{"compound": "orthorhombic ZnIn2O4", "space_group": "Cmcm, No. 63", "method": "HISS", "calculated E_g^dir [eV]": 3.636}
{"compound": "orthorhombic SeOI2", "space_group": "Pmmn, No. 59", "method": "HSE06+D3(BJ)", "calculated E_g^dir [eV]": 1.952}
{"compound": "trigonal Sn3S2Se4", "space_group": "P3m1, No. 156", "method": "DFT (LDA)", "calculated E_g^dir [eV]": 0.863}
{"compound": "monoclinic InGa3As2SbP", "space_group": "Pm, No. 6", "method": "HISS", "calculated E_g^dir [eV]": 0.603}
{"compound": "cubic MgZrIrTl", "space_group": "F-43m, No. 216", "system": "using the MgZrIrAl cell parameters", "method": "evGW0@r²SCAN", "calculated E_g^dir [eV]": 1.484}
{"compound": "monoclinic Na4H2O2BrCl", "space_group": "Pm, No. 6", "system": "ε_[010] = -3%, uniaxial", "method": "r²SCAN+rVV10", "calculated E_g^dir [eV]": 4.015}
{"compound": "monoclinic Bi2Ge2O7", "space_group": "C2/m, No. 12", "method": "EV93", "calculated E_g^dir [eV]": 2.424}
{"compound": "trigonal HgZn3Se2Te2", "space_group": "P3m1, No. 156", "method": "M06-SX", "calculated E_g^dir [eV]": 0.539}
{"compound": "rhombohedral Pb4STe3", "space_group": "R3m, No. 160", "method": "DD-PBE0+SOC", "calculated E_g^dir [eV]": 1.299}
{"compound": "BeCdHgS3", "space_group": "P3m1", "method": "DFT-HSE06", "calculated E_g^dir [eV]": 1.904}
{"compound": "trigonal Cd2SiO4", "space_group": "P-3m1, No. 164", "system": "using the Zn2SiO4 cell parameters", "method": "DD-r²SCANH", "calculated E_g^dir [eV]": 5.608}
{"compound": "tetragonal KMgSb", "space_group": "P4/nmm, No. 129", "method": "DFT-HSE06", "calculated E_g^dir [eV]": 1.863}